crystal, symmetry, functional, result
Ba₃Zn₂In₄, C2/m, r2SCAN meta-GGA, energy above hull 41 meV/atom; cohesive energy 2.56 eV/atom; states at Fermi level 0.20 per eV per atom; unenhanced Sommerfeld coefficient 4.23 mJ/(mol K²); density 5.90 g/cm³
CsBaPO4, P21/m, first-order quasi-harmonic phonons in HSE06 (with r2SCAN's k-mesh correction), mean linear thermal expansion at 300 K by HSE06 27.2 10⁻⁶/K; mean Grüneisen parameter at 300 K by HSE06 1.43; thermal pressure coefficient at 300 K by HSE06 2.10 MPa/K; Reuss bulk modulus at 300 K by HSE06 24.1 GPa; heat capacity at constant pressure at 300 K by HSE06 133.7 J/(mol K); volume at 300 K with vibrations by HSE06 21.26 Å³ per atom